AuK₃Te [Cmcm], (0 4 1) facet; r2SCAN; surface ionization energy 3.59 eV
Sc₅AsS₅ [C2/m]; r2SCAN; resistivity at 300 K 26.0 μΩ cm
Sn₄IrRh₃Sr₂ [P-4m2]; r2SCAN; unscreened plasma energy of free electrons 3.67 eV; least unscreened plasma energy over polarisations 2.29 eV; lowest plasmon 12.31 eV; plasmonic quality −ε1/ε2 at 633 nm 0.47; sunlight absorbed by an opaque piece 38 %; daylight through a 10 nm film 36 %
Sn₃O₄ [P4₂/mbc]; r2SCAN; rms displacement at 298 K (Sn, c) 0.091 Å; rms displacement at 298 K (Sn, perpendicular to c) 0.104 Å; rms displacement at 298 K (O, c) 0.087 Å; rms displacement at 298 K (O, perpendicular to c) 0.119 Å
CsCl-type BeCo; r2SCAN; interband ε2 (0.5 eV) 22; interband ε2 (0.75 eV) 12; interband ε2 (1 eV) 9.1; interband ε2 (1.25 eV) 9.1; interband ε2 (1.5 eV) 11; interband ε2 (2 eV) 17
TlCeNiF6 [P-31c]; r²SCAN+U; magnetisation 0.21 T
trigonal BaSi₂; GAM (remark: doubtful); density of states within about 0.2 eV of the Fermi level 0.517 states/eV per atom; mean Fermi velocity 5.705 10⁵ m/s; Drude plasma energy (mean over directions) 4.912 eV; Drude plasma energy (in the basal plane) 5.555 eV; Drude plasma energy (along c) 3.270 eV; resistivity times mean free path, ρλ (mean over directions) 13.92 10⁻¹⁶ Ω m²
Y₂SrO₄ [Pnma]; Boltzmann equation in r²SCAN; share of the lattice thermal conductivity that is tunnelling between modes at 300 K by the Boltzmann equation in r2SCAN 11.00 %; ratio of the best direction's lattice thermal conductivity to the worst's at 300 K by the Boltzmann equation in r2SCAN 2.45; lattice thermal conductivity in its worst direction at 300 K by the Boltzmann equation in r2SCAN 2.93 W/(m K); mean width of the phonons, as a share of their frequency, in r2SCAN at 300 K 2.4 %; mean lattice thermal conductivity at 300 K by the Boltzmann equation in r2SCAN 4.41 W/(m K) [measured: thermal conductivity 7.6 W/(m K) (polycrystal, 300 K, 98.8% dense, laser flash)]
C₂₇H₂₆O₅S [P1]; HSE06; calculated band gap 4.59 eV
Mg₃BN₃ [P4/mmm], +1.6% biaxial strain in (001), no Poisson relaxation; PBEsol; energy relative to the unstrained cell 4.735 meV/atom; mean in-plane stress, positive in tension 4.371 GPa
Ru₂BiO₆ [P-31m]; r2SCAN; elastic constant (C11) 257 GPa; elastic constant (C12) 121 GPa; elastic constant (C13) 111 GPa; elastic constant (C33) 156 GPa; elastic constant (C44) 77.4 GPa; elastic constant (C15) 11.7 GPa
Fe3CoPdMn [P3m1], at 20 GPa; r2SCAN; volume 11.5 Å³ per atom
Ga₂Ir₇La₃ [R-3m]; r2SCAN; electrons per atom (filled shells, La 5d) 2.2; band centre from the Fermi level (filled shells, La 5d) -3.04 eV; electrons per atom (filled shells, La 4f) 0.2; band centre from the Fermi level (filled shells, La 4f) -2.07 eV; electrons per atom (filled shells, Ir 5d) 7.9; band centre from the Fermi level (filled shells, Ir 5d) -2.86 eV
8H-SiC; r2SCAN; mean linear thermal expansion (1000 K) 5.0 ppm/K; mean linear thermal expansion (1300 K) 5.2 ppm/K
AlTi₆Si [P-6m2]; r2SCAN; density of states within about 0.2 eV of the Fermi level 0.661 states/eV per atom
Cu₃RhSr₂As₄ [P-4m2]; r2SCAN; reflectance (450 nm) 34 %; reflectance (550 nm) 42 %; reflectance (633 nm) 53 %; reflectance (650 nm) 54 %
pyrite-type SnN₂; r2SCAN; formation energy 0.35 eV per atom
BaY2PtO5 [P4/mbm], (001) surface, ending in half a plane of O over BaPt, from the bulk band edges; r2SCAN; surface ionization energy 4.56 eV
CaLa2YAs4 [P2/m]; r²SCAN+rVV10; mean interband ε2 from 800 to 2500 nm 12
GaInAg₂SeTe₃ [P1]; HISS+SOC; calculated smallest direct gap 1.306 eV
triplite-type Cd₂PO₄F; r2SCAN; formation energy -2.16 eV per atom
FeSc₅S₆ [P-31m]; rev-vdW-DF2 (remark: not the ground state); net magnetic moment 0.17 μB per atom
Ga₈Ca₃ [Immm]; r2SCAN; absorption of a small sphere in water (400 to 700 nm) 13 μm²/μm³; absorption of a small sphere in water (700 to 1350 nm) 6.1 μm²/μm³
ordered Sc₀.₅In₀.₅N [R-3m], under 15 GPa; PBEsol; lowest optical phonon at the zone centre (negative if imaginary) 162.1 cm⁻¹; mean lattice thermal conductivity at 300 K 22.90 W/(m K); lattice thermal conductivity across the c axis at 300 K 23.86 W/(m K); lattice thermal conductivity along the c axis at 300 K 20.99 W/(m K); mean lattice thermal conductivity at 300 K with a single isotope of each element 22.94 W/(m K)
CdSc2ZrO [P4/mmm]; MACE-MPA-0 (machine-learned potential); volume 17.7 Å³ per atom
amorphous Al52Ca35Si13 oxide; r²SCAN with HSE06's shift (remark: a learned potential made the glass); calculated Tauc gap 5.635 eV; refractive index at 633 nm 1.669
CdMgTeSe [R3m]; r²SCAN + spin-orbit coupling; undoped Seebeck coefficient (a, 900 K) -195 μV/K; undoped Seebeck coefficient (c, 900 K) -821 μV/K
CsK2YbCr2O8 [Cm]; r²SCAN+U; states at Fermi level with spin-orbit coupling 0.28 per eV per atom
LiBa2NbO6 [Fm-3m]; SOGGA (remark: without LO-TO splitting); highest zone-center phonon frequency 699 cm⁻¹
delafossite AgLuO₂; r2SCAN; calculated least direct gap 3.27 eV
MnZn8 [I4/mmm]; r2SCAN; states at the Fermi level per eV per atom of its element (Mn 3d) 0.65; states at the Fermi level per eV per atom of its element (Zn 3d) 0.008
TiCs₂Cl₆ [Fm-3m]; r²SCAN+rVV10; bulk modulus 16 GPa